Calculated properties

DD-RSH-CAM gives a barium-on-potassium substitution (Ba_K) in K2LiInAs2 (Cmce) (8f site at (0, 0.17, 0.73)) a charge-state transition level (+/0) referenced to the VBM of 1.71 eV and a charge-state transition level (+/0) under the CBM of 0.02 eV.
HSE06+D3(BJ) predicts that BiSbSe2Te (P21/m) (at 1 gigapascals) has a lowest zone-center optical phonon frequency (negative if imaginary) of 42.60 cm-1.
r2SCAN+U gives CaCr3O(PO4)3 (P21/m) a 3d orbital population per Cr atom (occupied states) of 4.0, a centroid of the occupied Cr 3d PDOS (E_VBM = 0) of -3.08 eV, a 3p orbital population per P atom (occupied states) of 1.0, a centroid of the occupied P 3p PDOS (E_VBM = 0) of -6.99 eV, a 2p orbital population per O atom (occupied states) of 5.0 and a centroid of the occupied O 2p PDOS (E_VBM = 0) of -4.67 eV.
HSEsol predicts that Mg7Cd8Zn16SnTe32 (Cm) has a volume of 30.7 A^3/atom.
r2SCAN gives HgTiO3 (C2/m) a volume of 13.2 A^3/atom.
r2SCAN gives Mg6Rh5Ga (Immm) an average Bader volume of Mg of 5.2 Å^3, an average Bader volume of Rh of 25.6 Å^3 and an average Bader volume of Ga of 21.1 Å^3.
r2SCAN gives a fluorine-on-oxygen substitution complexed with an interstitial hydrogen atom (F_O–H_i) in cubic Y2O3 (Ia-3) a metastable charge-state transition level (2+/+) referenced to the VBM of 3.85 eV and a metastable charge-state transition level (+/0) referenced to the VBM of 0.82 eV.
r2SCAN predicts that a (0 1 0) slab of Ta5WCrC5 (Cmmm) (slab: large) has an Ead of H using r²SCAN of -0.25 eV.